DFT results

r²SCAN+rVV10 run on a-(In2O3)0.527(SnO2)0.29(WO3)0.107(MgO)0.076 (remark: a learned potential made the glass) finished: Cahill–Pohl κ_min at 300 K = 0.86 W m-1 K-1, high-temperature k_min from the Cahill model = 0.95 W m-1 K-1, P-wave velocity VP = 4.80 km/s, shear wave speed = 2.40 km/s
DFT (r2SCAN) run on Sr2AmNbO6 (space group P21/c) finished: m*h,b = 3.7 m0, hole effective mass mh* at 3° to the [10−1] axis = 5.7 m0, mh at 22° to the (100) plane normal = 7.2 m0
r²SCAN shifted to the HSE06 gap run on Ac2ReO5 (space group I4/m) finished: refractive index at 589 nm (E ⊥ c) = 2.31, RI at 589 nm (along c) = 2.47
PBEsol+DMFT run on tetragonal MgTiPt6 (space group No. 123) finished: largest persistent d-electron local moment in the paramagnet = 0.000 μB, max. d-shell μ_inst = 1.560 μB, quasiparticle mass enhancement = 1.007
DFT (r2SCAN) run on La2Au4Ga3Sn (space group P-4m2) finished: width of the hyperbolic frequency range = 0.00 eV, average interband contribution to Im(ε) in the 800–2500 nm range = 26
DFT-PBEsol run on cubic Rh7Pd (space group No. 225), indium atom occupying a palladium lattice site, 1/4 substitution finished: electronic DOS in a window of about ±0.4 eV centered on the Fermi energy = 1.447 states/eV per atom
DFT (r2SCAN) run on orthorhombic yttrium oxyfluoride (space group No. 62) finished: Raman shift of the strongest line = 259 cm^-1, area percentage of the strongest Raman peak = 22, Raman efficiency (strongest line) = 38 ×10⁻⁹ per cm per sr, total Raman efficiency S_tot = 170 ×10⁻⁹ per cm per sr, Tr(ε∞)/3 = 3.15
HSE06 + spin-orbit coupling run on rhombohedral SnP2Se3S3 (space group No. 146), holes finished: thermopower S with 1e+18 carriers/cm³ at 300 K = 625 μV K⁻¹, thermopower S with 1e+19 carriers/cm³ at 300 K = 427 μV K⁻¹, thermopower S with 1e+20 carriers/cm³ at 300 K = 231 μV K⁻¹, thermopower S with 1e+21 carriers/cm³ at 300 K = 61 μV K⁻¹
r²SCAN+rVV10 run on trigonal Bi3SBr7 (space group No. 156) finished: Br 4p-band center vs. VBM (occupied states) = -1.57 eV
DFT (r2SCAN) run on tetragonal Pd2PtGe (space group No. 123) finished: real part of the relative permittivity at 633 nm = 12, Im(ε) at 633 nm = 52
r²SCAN+rVV10 run on amorphous Ge45Sb11Se29Te15 (remark: a learned potential made the glass) finished: mass density (ρ) = 5.222 g/cm3, Young's modulus = 34.095 GPa, mean coordination number (MCN) = 3.047, average bond distance = 2.585 Å, formation energy = -0.032 eV/atom
r²SCAN+U shifted to the HSE06 gap run on orthorhombic Li2CrTiO4 (space group No. 62) finished: theoretical absorption onset energy minus bandgap = 0.36 eV, photon energy hν at the 10 per micron onset of direct absorption = 2.37 eV, α_dir(589 nm) = 0.057 per μm, ideal solar cell efficiency η (thickness L = 0.5 μm, direct absorption) = 15.5 %
r²SCAN+U+rVV10 run on cubic Rb2NiMnBr6 (space group No. 225) finished: Ni magnetic moment = -1.59 μB, Mn magnetic moment = 4.47 μB
HSEsol run on Sr7CdGa16Te16Se16 (space group P2) finished: magnetic moment = 0.0 μB/atom
r²SCAN+rVV10 run on tetragonal Fe7Ga (space group No. 139) finished: avg. imaginary dielectric constant from band-to-band transitions (800–2500 nm) = 46.3, mean absorption cross section per unit volume of a small sphere in water at wavelengths from 700 to 1350 nm = 5.0 μm² per μm³, mean absorption cross section per unit volume of a small sphere in water at wavelengths from 400 to 700 nm = 15.7 μm² per μm³
r²SCAN+rVV10 run on 2D heterostructure PbFI/In2Se3-tet finished: interface binding energy = 10.4 meV/Å^2, interlayer distance = 3.68 Å, dipole-induced potential step at the interface = -0.0608 eV
hybrid DFT (HSE06) run on hexagonal Zr2CSi (space group No. 194) finished: lowest zone-center optical phonon frequency (negative if imaginary) = 84.41 cm^-1
DFT (r2SCAN) run on TlCuZrSe2S (space group Cmcm) finished: theoretical direct band gap = 0.67 eV, theoretical Eg^SOC = 0.65 eV
hybrid DFT (HSE06) run on a-Al28.57Mg14.29O57.14 (at.%), hydrogen atom occupying an oxygen site, site-to-site average (remark: this method failed its lab check; a learned potential made the glass) finished: effective correlation energy U_eff at q = 0 = -0.88 eV
DFT-PBEsol run on tetragonal Fe2Rh8PtAuGa4 (space group No. 139) finished: E_f = -0.3 eV/atom
DFT (r2SCAN) run on tetragonal CdZnSi2As4 (space group No. 82), +2% (100) biaxial strain, out-of-plane dimension fixed finished: lowest zone-center optical phonon frequency (negative if imaginary) = 65.99 cm^-1
GFN1-xTB (tight binding) run on rhombohedral In5NP4 (space group No. 160), -3% uniaxial deformation along [0001] finished: energy relative to the unstrained structure = 5.889 meV/atom, uniaxial normal stress (compression negative) = -2.529 GPa
hybrid DFT (HSE06) run on monoclinic MnIn2Cl2F2 (space group No. 12) finished: theoretical direct band gap = 3.07 eV
DFT (r2SCAN) run on tetragonal La2Pt4Ga3Bi (space group No. 115) finished: lanthanum electric field gradient (Vzz) = 6.66 ×10²¹ V/m², quadrupole asymmetry parameter for lanthanum = 0.59, modulus of the lanthanum nuclear quadrupole coupling e²Qq/h = 33.2 MHz, maximum lanthanum nuclear quadrupole resonance (NQR) frequency = 6.86 MHz, bismuth electric field gradient (Vzz) = -27.7 ×10²¹ V/m², quadrupole asymmetry parameter for bismuth = 0.00